Computed values

Calculations on Tl3AsS3 (#160) with G0W0@r2SCAN (with r2SCAN's spin-orbit coupling added) yield a calculated least direct gap by G0W0 with spin-orbit coupling of 1.76 eV and a calculated excess of the least direct gap over the band gap by G0W0 with spin-orbit coupling of 0.00 eV.